Li5BeMn2N3S (Pc), transition: Néel / HSE06 fit to orders / mean-field Néel temperature T_N from HSE06 energy mapping: 2512 K / θCW (HSE06, fit to magnetic configurations): -3808 K